First-principles data

Ba1 Ga1 O7 Y1 Zn3 (#186) by DFT-r2SCAN → powder d 0.88 pm/V, largest d with pump and harmonic polarised alike 2.06 pm/V, Miller ratio 0.041 pm/V